| Compound | Space group | Method | Result |
|---|---|---|---|
| nickel palladium tin antimonide (Ni6Pd2Sn3Sb) | Pmm2 | PBEsol | volume of the unit cell (12 atoms) 190.0 Å³ |
| iridium silicide (Ir2Si3) | P63/mmc | r2SCAN | volume of the conventional unit cell 152.0 Å³; number of formula units Z 2 |
| Ru-Ti-Al compound Ru3Ti2Al | P-3m1 | PET-OMat-S (machine-learned potential) | unit cell volume (Z = 1) 85.45 Å³ |
| As2In3Sb | Imm2 | PET-OMat-S (machine-learned potential) | cell volume V 382.1 Å³; number of formula units Z 2 |
| Ti-Ir compound TiIr2 | Cmmm | HSEsol | cell volume V (12 atoms) 168.8 Å³ |
| FePd (iron palladium) | P3m1 | PBEsol | unit cell volume (4 atoms) 53.05 Å³ |
| HgPb3F8 | Pm-3m | PBEsol | unit cell volume 195.1 Å³; number of formula units Z 1 |
| Zr-W-Ta compound Zr2WTa3 | R-3m | PBEsol | volume of the conventional unit cell (hexagonal axes) 347.0 Å³; number of formula units Z 3 |